Computed values

We ran LDA on C3H5N3O8 (space group Cmc21) (remark: doubtful: it includes the strain energy of another functional's geometry) and found that its enthalpy of formation is -0.5 eV atom⁻¹.
When Y4PtNi3 (space group I4/mmm) is calculated with r²SCAN+rVV10 (remark: doubtful: it includes the strain energy of another functional's geometry), the enthalpy of formation is -0.6 eV atom⁻¹.
We ran r2SCAN on CaHgGe (space group Pnma) and found that its enthalpy of formation is -0.5 eV atom⁻¹.
When Ag₂CoCl₆ (space group P2₁/c) is calculated with r²SCAN+U, the enthalpy of formation is -0.7 eV atom⁻¹.
When Ga₂Si₄O₁₁ (space group P1̄) is calculated with r²SCAN+rVV10, the enthalpy of formation is -2.7 eV atom⁻¹.
We ran r2SCAN on CdZnAs2 (space group Pca21) and found that its enthalpy of formation is -0.2 eV atom⁻¹.
We ran PET-OMAD-S (machine-learned potential) on Ba₂N₂Cl (space group C2/c) and found that its enthalpy of formation is -1.3 eV atom⁻¹.
We ran PBEsol on rock-salt PrAs and found that its enthalpy of formation is -1.5 eV atom⁻¹. In experiments on PrAs (Fm-3m), the formation enthalpy is -1.59 eV/atom (NaCl structure).
We ran r2SCAN on Ni₂Be₂Ga (space group I4/mmm) and found that its enthalpy of formation is -0.3 eV atom⁻¹.
When TiTa₆Ru₂ (space group C2/m) is calculated with r2SCAN, the enthalpy of formation is -0.3 eV atom⁻¹.
When Sc₅Ni₂Bi (space group I4/mcm) is calculated with r2SCAN, the enthalpy of formation is -0.5 eV atom⁻¹.
We ran WC on K2PbSnGeTe4 (space group Cm) (remark: doubtful: it includes the strain energy of another functional's geometry) and found that its enthalpy of formation is -0.5 eV atom⁻¹.
When Tl₅Os₂Br₁₂ (space group P1̄) is calculated with r²SCAN+rVV10, the enthalpy of formation is -0.5 eV atom⁻¹.
When CsLuCdSe3 (space group Cmcm) is calculated with PBEsol, the enthalpy of formation is -1.3 eV atom⁻¹.
When PbMo₃Te₃ (space group Imma) is calculated with r²SCAN+rVV10, the enthalpy of formation is -0.2 eV atom⁻¹.
When Ca3CoIrO6 (space group C2/c) is calculated with r²SCAN+U, the enthalpy of formation is -2.3 eV atom⁻¹.